Within r2SCAN, PtInF7 (P21/c) is found to have an effective mass of electrons at an angle of 2° to the crystallographic c axis of 0.77 m0, an effective mass of electrons along the crystallographic b axis of 1.1 m0 and an electron mass in a direction 2° away from the perpendicular to the b–c plane of 1.8 m0.
Sb2Te3 (Fdd2) was studied in r²SCAN+rVV10, where its density of states at the Fermi energy equals 0.040 per eV per atom.